{"compound": "BaZrV2O8", "space_group": "C2/m", "method": "DFT-r2SCAN", "energy above the convex hull [meV/atom]": 0.0, "cohesive energy (E_coh) [eV per atom]": 6.39, "mass per unit volume [g/cm3]": 3.85}
{"compound": "LiTaFeGe", "space_group": "F-43m", "method": "DFT-r2SCAN", "energy above the convex hull [meV/atom]": 138, "cohesive energy (E_coh) [eV per atom]": 4.70, "mass per unit volume [g/cm3]": 10.47, "formation enthalpy with spin-orbit coupling [eV per atom]": -0.177}
{"compound": "Ba3MnNb2O9", "space_group": "P-3m1", "method": "r²SCAN+U", "energy above the convex hull [meV/atom]": 0.0, "mass per unit volume [g/cm3]": 6.27, "experiment": "density = 6.337 g/cm³ (perovskite, theoretical density from lattice constants)"}
{"compound": "FrCrV2O7", "space_group": "P2/c", "method": "r²SCAN+U", "energy above the convex hull [meV/atom]": 15, "mass per unit volume [g/cm3]": 5.38, "formation enthalpy with spin-orbit coupling [eV per atom]": -2.371}
{"compound": "RaReH9", "space_group": "P63/mmc", "method": "DFT-r2SCAN", "energy above the convex hull [meV/atom]": 0.0, "cohesive energy (E_coh) [eV per atom]": 3.06, "mass per unit volume [g/cm3]": 5.77, "formation enthalpy with spin-orbit coupling [eV per atom]": -0.325}
{"compound": "Ba2Cu2NpS5", "space_group": "C2/m", "method": "DFT-r2SCAN", "energy above the convex hull [meV/atom]": 0.0, "cohesive energy (E_coh) [eV per atom]": 4.83, "mass per unit volume [g/cm3]": 5.68, "formation enthalpy with spin-orbit coupling [eV per atom]": -1.710}
{"compound": "Ti2VO4", "space_group": "Fdd2", "method": "r²SCAN+U", "energy above the convex hull [meV/atom]": 49, "mass per unit volume [g/cm3]": 4.71}
{"compound": "AgTaF6", "space_group": "R-3", "method": "DFT-r2SCAN", "energy above the convex hull [meV/atom]": 6, "cohesive energy (E_coh) [eV per atom]": 4.97, "mass per unit volume [g/cm3]": 5.16, "formation enthalpy with spin-orbit coupling [eV per atom]": -2.957}
{"compound": "Fe3O2(BO3)", "space_group": "Pbam", "method": "r²SCAN+U", "energy above the convex hull [meV/atom]": 0.0, "mass per unit volume [g/cm3]": 4.76, "experiment": "density = 4.7 g/cm³ (paigeite)"}
{"compound": "Ba2MgO2Cl2", "space_group": "I4/mmm", "method": "DFT-r2SCAN", "energy above the convex hull [meV/atom]": 52, "cohesive energy (E_coh) [eV per atom]": 4.90, "mass per unit volume [g/cm3]": 4.68}
{"compound": "La3Os2O10", "space_group": "C2/m", "method": "DFT-r2SCAN", "energy above the convex hull [meV/atom]": 0.0, "cohesive energy (E_coh) [eV per atom]": 6.30, "mass per unit volume [g/cm3]": 8.04, "formation enthalpy with spin-orbit coupling [eV per atom]": -2.544}
{"compound": "KCN", "space_group": "R3m", "method": "DFT-r2SCAN", "energy above the convex hull [meV/atom]": 150, "cohesive energy (E_coh) [eV per atom]": 4.77, "mass per unit volume [g/cm3]": 1.87, "experiment": "KCN (Fm-3m): density = 1.52 g/cm³ (289 K)"}
{"compound": "Ba2CaC6O6N6", "space_group": "R-3", "method": "DFT-r2SCAN", "energy above the convex hull [meV/atom]": 0.0, "cohesive energy (E_coh) [eV per atom]": 6.03, "mass per unit volume [g/cm3]": 3.63}
{"compound": "AuSbCl6", "space_group": "P-1", "method": "r²SCAN+rVV10", "energy above the convex hull [meV/atom]": 40, "cohesive energy (E_coh) [eV per atom]": 2.55, "mass per unit volume [g/cm3]": 4.11, "formation enthalpy with spin-orbit coupling [eV per atom]": -0.725}
{"compound": "Li2MnV(PO4)2(OH)2", "space_group": "P-1", "method": "r²SCAN+U", "energy above the convex hull [meV/atom]": 10, "mass per unit volume [g/cm3]": 3.28}
{"compound": "Rb2NaSc3F12", "space_group": "R-3m", "method": "DFT-r2SCAN", "energy above the convex hull [meV/atom]": 57, "cohesive energy (E_coh) [eV per atom]": 5.24, "mass per unit volume [g/cm3]": 2.88}
{"compound": "Fr2KPdF6", "space_group": "I4/mmm", "method": "DFT-r2SCAN", "energy above the convex hull [meV/atom]": 0.0, "mass per unit volume [g/cm3]": 5.95, "formation enthalpy with spin-orbit coupling [eV per atom]": -2.468}
{"compound": "KBiPo2", "space_group": "R-3m", "method": "r²SCAN+rVV10", "energy above the convex hull [meV/atom]": 0.0, "cohesive energy (E_coh) [eV per atom]": 2.65, "mass per unit volume [g/cm3]": 7.10, "formation enthalpy with spin-orbit coupling [eV per atom]": -0.460}
{"compound": "K3Sc2US6", "space_group": "C2/m", "method": "DFT-r2SCAN", "energy above the convex hull [meV/atom]": 14, "cohesive energy (E_coh) [eV per atom]": 4.76, "mass per unit volume [g/cm3]": 3.59, "formation enthalpy with spin-orbit coupling [eV per atom]": -1.937}
{"compound": "Ba2ZrSeS3", "space_group": "Immm", "method": "r²SCAN+rVV10", "energy above the convex hull [meV/atom]": 77, "cohesive energy (E_coh) [eV per atom]": 5.35, "mass per unit volume [g/cm3]": 4.45}
{"compound": "K3GdF6", "space_group": "P21/c", "method": "DFT-r2SCAN", "energy above the convex hull [meV/atom]": 33, "cohesive energy (E_coh) [eV per atom]": 4.71, "mass per unit volume [g/cm3]": 3.42}
{"compound": "Mn(CO3)(SO4)", "space_group": "P21/m", "method": "r²SCAN+U+rVV10", "energy above the convex hull [meV/atom]": 111, "mass per unit volume [g/cm3]": 2.97}
{"compound": "K3NpF6", "space_group": "P21/c", "method": "r²SCAN+U", "energy above the convex hull [meV/atom]": 55, "mass per unit volume [g/cm3]": 3.96}
{"compound": "Ca2Te2O7", "space_group": "Cm", "method": "DFT-r2SCAN", "energy above the convex hull [meV/atom]": 64, "cohesive energy (E_coh) [eV per atom]": 4.58, "mass per unit volume [g/cm3]": 4.66, "formation enthalpy with spin-orbit coupling [eV per atom]": -1.968}
{"compound": "CeNbN3", "space_group": "P21/m", "method": "DFT-r2SCAN", "energy above the convex hull [meV/atom]": 30, "cohesive energy (E_coh) [eV per atom]": 6.40, "mass per unit volume [g/cm3]": 5.86}
{"compound": "Li3Ce2AgSe6", "space_group": "C2/m", "method": "DFT-r2SCAN", "energy above the convex hull [meV/atom]": 41, "cohesive energy (E_coh) [eV per atom]": 4.03, "mass per unit volume [g/cm3]": 5.26}
{"compound": "Sr2SnSe2S2", "space_group": "P21/m", "method": "r²SCAN+rVV10", "energy above the convex hull [meV/atom]": 40, "cohesive energy (E_coh) [eV per atom]": 4.27, "mass per unit volume [g/cm3]": 4.41, "formation enthalpy with spin-orbit coupling [eV per atom]": -1.571}
{"compound": "LaZr2F11", "space_group": "Ibam", "method": "DFT-r2SCAN", "energy above the convex hull [meV/atom]": 11, "cohesive energy (E_coh) [eV per atom]": 5.95, "mass per unit volume [g/cm3]": 3.99}
{"compound": "NaTl2CaCl5", "space_group": "Cmc21", "method": "r²SCAN+rVV10", "energy above the convex hull [meV/atom]": 38, "cohesive energy (E_coh) [eV per atom]": 3.55, "mass per unit volume [g/cm3]": 4.31, "formation enthalpy with spin-orbit coupling [eV per atom]": -1.886}
{"compound": "Cs2PBr5", "space_group": "I4mm", "method": "r²SCAN+rVV10", "energy above the convex hull [meV/atom]": 36, "cohesive energy (E_coh) [eV per atom]": 2.78, "mass per unit volume [g/cm3]": 3.88}
{"compound": "Ra2PuSnO6", "space_group": "Fm-3m", "method": "r²SCAN+U", "energy above the convex hull [meV/atom]": 0.0, "mass per unit volume [g/cm3]": 9.43}
{"compound": "C15H18N2O", "space_group": "P-1", "method": "r²SCAN+rVV10", "energy above the convex hull [meV/atom]": 150, "cohesive energy (E_coh) [eV per atom]": 4.84, "mass per unit volume [g/cm3]": 1.31}